[PET-MAD-S 1.6 (machine-learned potential)] Ag2O6PV (space group C2/m): volume of the unit cell = 490.3 Å³, number of atoms in the cell = 40
[vdW-DF-C09] GaNaTe2 (space group P-4m2): volume of the unit cell (Z = 1) = 136.6 Å³
[HSE06] AgCuIn2SeS3 (space group P1): volume of the unit cell (8 atoms) = 191.2 Å³, volume per atom = 23.91 Å³
[N12] AsGa4NP2 (space group Cm): volume of the unit cell = 287.4 Å³, number of atoms in the cell = 16, volume per atom = 17.96 Å³
[r²SCAN] PdSr (space group Cmcm): volume of the unit cell (Z = 4) = 217.1 Å³
[optB86b-vdW] LiNi (space group R-3m): volume of the unit cell (hexagonal axes, Z = 9) = 228.1 Å³, volume per atom = 12.67 Å³
[r²SCAN] B2CaGeO6 (space group R-3): volume of the unit cell (hexagonal axes) = 300.0 Å³, number of atoms in the cell = 30, volume per atom = 10.00 Å³
[GFN1-xTB (tight binding)] CSi9 (space group I-4m2): volume of the unit cell = 388.2 Å³, number of formula units Z = 2
[r2SCAN+U] Bi2CoHfO6 (space group R3): volume of the unit cell (hexagonal axes, 30 atoms) = 408.6 Å³
[r2SCAN+rVV10] C12HNF10 (space group C2): volume of the unit cell = 518.9 Å³, number of formula units Z = 2, volume per atom = 10.81 Å³
[HSE06] Ag5ZnAs (space group P4/mmm): volume of the unit cell (7 atoms) = 131.0 Å³, volume per atom = 18.71 Å³
[BEEF-vdW] InLa3Pt3Sn2 (space group Amm2): volume of the unit cell = 443.4 Å³, number of formula units Z = 2